We ran PBEsol+DMFT on Al3Fe5 [Im-3m] (biaxially strained by -1% in the (001) plane) and found that its maximum dynamically screened moment of a d shell in the paramagnetic state is 2.088 μ_B and its largest equal-time local magnetic moment of any d shell is 2.451 μ_B.
We ran PET-MAD-S 1.6 (machine-learned potential) on RhSi2Y2 [P4/mbm] and found that its elastic stiffness c44 is 77.10 GPa, its Poisson's ratio (Voigt–Reuss–Hill average) is 0.239, its longitudinal sound speed in the polycrystalline material is 5.959 km s⁻¹, its polycrystalline transverse sound velocity is 3.490 km s⁻¹ and its elastic-constant Debye temperature T_D is 431.8 K.
We ran r²SCAN on Ni2Cu3 [R-3m] and found that its calculated E_gap is 0.0 eV.
We ran HSE06 with spin–orbit coupling on mobile electrons in AsKSn [P63mc] and found that its Seebeck coefficient at 300 K and a carrier concentration of 1e+18 cm⁻³ is -220 μV/K, its Seebeck coefficient at 300 K and a carrier concentration of 1e+19 cm⁻³ is -89 μV/K, its Seebeck coefficient at 300 K and a carrier concentration of 1e+20 cm⁻³ is -102 μV/K and its Seebeck coefficient at 300 K and a carrier concentration of 1e+21 cm⁻³ is -38 μV/K.
When mobile electrons in OSZn2 [I-42d] is calculated with r2SCAN with spin–orbit coupling, the peak relaxation-time-normalized power factor at 300 K is 1.7 ×10¹⁰ W/(m K² s), the peak relaxation-time-normalized power factor at 600 K is 4.8 ×10¹⁰ W/(m K² s) and the peak relaxation-time-normalized power factor at 900 K is 8.6 ×10¹⁰ W/(m K² s).
When N on O's site in Hf2ON2 [I4/mmm] is calculated with r2SCAN with HSE06 band edges, the spectral width of the emission at T = 300 K (e⁻ capture, initial q = 0) is 0.52 eV.
We ran HSE06 on a pair made of a Ge-for-Y substitution and a vacancy on the Y sublattice in cubic yttria (remark: Ge_Y–v_Y(-4) may not be converged) and found that its association energy (isolated defects minus complex) for Ge(Y)^{-} + V(Y)^{3-} ⇌ (Ge(Y)-V(Y))^{4-} is -0.49 eV.
When iron indium sulfide [I-42m] (calculated at 300 K) is calculated with r2SCAN+rVV10, the phonon frequency below which 50% of the heat is carried for a grain size of 100 nm is 51 cm^-1 and the phonon frequency below which 90% of the heat is carried for a grain size of 100 nm is 86 cm^-1.
When SrMg2Au2Ga2 [R-3m] is calculated with r²SCAN, the N(E_F) with SOC is 0.41 per eV per atom.
When Ca8Sb6Sr [R-3] is calculated with r2SCAN with spin–orbit coupling, the electrical conductivity per relaxation time σ/τ of the undoped material at 900 K is 0.0032 ×10¹⁸ per Ω m s.
When Al4Ti3W [C2/m] is calculated with PET-OMAD-S (machine-learned potential), the bulk modulus K is 131 GPa.
We ran HSE06 on BaFeO8Se2 [P-1] and found that its max abs(m) in Fe atomic spheres is 3.52 μ_B.
When ZrSi6CGe6 [R3m] is calculated with r²SCAN, the E_f is 0.2 eV per atom.
When AmMgO6RuSr [Pc] is calculated with r²SCAN, the magnetic moment is 0.3 μ_B/atom.
When F2O7Te2V2 [P-1] is calculated with r2SCAN+U+rVV10, the rms atomic displacement of vanadium per Cartesian direction at 0 K is 0.040 angstrom, the rms atomic displacement of tellurium per Cartesian direction at 0 K is 0.035 angstrom, the rms atomic displacement of oxygen per Cartesian direction at 0 K is 0.063 angstrom and the rms atomic displacement of fluorine per Cartesian direction at 0 K is 0.061 angstrom.
When AuBaSSe2Y [Cmcm] is calculated with HSE06, the calculated minimum vertical gap between the valence and conduction bands is 2.35 eV, the calculated energy gap including spin-orbit interaction is 1.93 eV and the calculated lowest direct energy gap with spin–orbit effects is 2.31 eV.
When BaBiO5V [P-1] is calculated with r²SCAN, the 44 component of the elastic stiffness tensor in Voigt notation is 27.6 GPa, the 55 component of the elastic stiffness tensor in Voigt notation is 27.7 GPa, the 66 component of the elastic stiffness tensor in Voigt notation is 30.7 GPa, the 14 component of the elastic stiffness tensor in Voigt notation is 0.1 GPa, the 15 component of the elastic stiffness tensor in Voigt notation is 10.1 GPa and the 16 component of the elastic stiffness tensor in Voigt notation is -5.8 GPa.
When InRh2Y2 [C2/c] is calculated with r²SCAN, the interband imaginary permittivity ε″ at 0.5 eV is 74, the interband imaginary permittivity ε″ at 0.75 eV is 45, the interband imaginary permittivity ε″ at 1 eV is 32, the interband imaginary permittivity ε″ at 1.25 eV is 25, the interband imaginary permittivity ε″ at 1.5 eV is 23 and the interband imaginary permittivity ε″ at 2 eV is 17.
We ran r2SCAN+rVV10 on a (211) slab of cubic calcium metagermanate perovskite and found that its valence band maximum below the vacuum level is 6.9 eV.
When Fe4Ga8Y [I4/mmm] is calculated with r²SCAN, the partial DOS of Y 4d states at E_F per eV and Y atom is 0.41, the partial DOS of Fe 3d states at E_F per eV and Fe atom is 0.70, the partial DOS of Ga 4s states at E_F per eV and Ga atom is 0.036 and the partial DOS of Ga 4p states at E_F per eV and Ga atom is 0.19.
When ordered Sc7Hf0.5Zr0.5 [Amm2] is calculated with r²SCAN, the magnetisation μ_0M is 0.23 T and the spin polarization ratio at the Fermi level is -8 %.
When Ni2PtSn [Fm-3m] is calculated with r²SCAN, the average Bader volume per Ni atom is 11.1 Å^3, the average Bader volume per Pt atom is 18.1 Å^3 and the average Bader volume per Sn atom is 15.0 Å^3.
We ran r2SCAN+rVV10 on BaMgSe4Sr2 [Cmcm] and found that its calculated E_gap is 2.4 eV.
When the (001) surface of PdTeI [P42/mmc] (8.4 Å film) is calculated with PBEsol+DMFT, the maximum dynamically screened moment of a d shell in the paramagnetic state is 0.054 μ_B, the largest equal-time local magnetic moment of any d shell is 0.807 μ_B and the mass enhancement m*/m is 1.020.
We ran r2SCAN with HSE06 band edges on a vacancy on the Si sublattice in BaMgO7Si2Sr [P21] (on the 2a site, fractional coordinates 0.44, 0.47, 0.6) and found that its N_unpaired (q = +2) is 0.00, its N_unpaired (q = +1) is 1, its N_unpaired (q = 0) is 0.00, its N_unpaired (q = -1) is 1, its N_unpaired (q = -2) is 0.00 and its N_unpaired (q = -3) is 1.
When Ca2Ir4Si3Zn [P-4m2] is calculated with PET-OMAD-S (machine-learned potential), the frequency of the lowest Γ-point optical mode (negative values denote imaginary frequencies) is 56.79 cm^-1.
We ran HSE06 on AcAgOSe [P4/nmm] (biaxially strained by +1.5% in the (110) plane) and found that its calculated E_gap is 1.9 eV.
When Na2Pb(BO3)2 [R-3] is calculated with r²SCAN, the conduction-band density-of-states effective mass is 0.66 m₀, the effective density of states in the conduction band at 300 K is 1.3e+19 per cm³, the energy difference between the first and second conduction bands is 4.28 eV, the hole effective mass m_h* is 4.8 m₀, the DOS effective mass m*_DOS (holes) is 12 m₀ and the effective density of states in the valence band at 300 K is 1.1e+21 per cm³.
When Ag3S2SbSe2 [C2] is calculated with r2SCAN+rVV10, the ratio of bulk modulus to shear modulus is 3.24, the v_l is 3.10 km s⁻¹, the transverse elastic wave velocity v_t is 1.45 km s⁻¹, the average sound velocity is 1.63 km s⁻¹, the Debye temperature θ_D is 168 K and the minimum lattice thermal conductivity is 0.40 W m-1 K-1.
We ran r²SCAN on Ca3Sc2HfAs6 [C2/m] and found that its resistivity × MFP, worst axis is 44.2 ×10⁻¹⁶ Ω m².
When Al2O7Si2 [P21/c] is calculated with r²SCAN, the atomic volume is 10 Å3/atom.
We ran r²SCAN on BaGa2Ni2 [I4/mmm] and found that its atomic volume is 19 Å3/atom.